Calculated properties

Calculations on monoclinic TaWO$_5$ (tantalum tungsten oxide) (#15) with GW (G0W0@r2SCAN) yield a spectral weight of the quasiparticle peak at the VBM of 0.75 and a QP renormalization factor Z$_{CBM}$ of 0.78.
Calculations on ZnO (P3m1) with GW (G0W0@r2SCAN) yield a spectral weight of the quasiparticle peak at the VBM of 0.75 and a QP renormalization factor Z$_{CBM}$ of 0.82.
With GW (G0W0@r2SCAN), we obtain for tetragonal Cu$_2$InBS$_4$ (#82) a spectral weight of the quasiparticle peak at the VBM of 0.71 and a QP renormalization factor Z$_{CBM}$ of 0.79.
With GW (G0W0@HSE06), we obtain for Cu3N (Pm-3m) a spectral weight of the quasiparticle peak at the VBM of 0.74 and a QP renormalization factor Z$_{CBM}$ of 0.80.
Calculations on tetragonal BaCuTeF (#129) with GW (G0W0@r2SCAN) yield a spectral weight of the quasiparticle peak at the VBM of 0.75 and a QP renormalization factor Z$_{CBM}$ of 0.79.
Calculations on monoclinic Ca$_2$HfTiO$_6$ (calcium hafnium titanium oxide) (#14) with GW (G0W0@r2SCAN) yield a spectral weight of the quasiparticle peak at the VBM of 0.76 and a QP renormalization factor Z$_{CBM}$ of 0.76.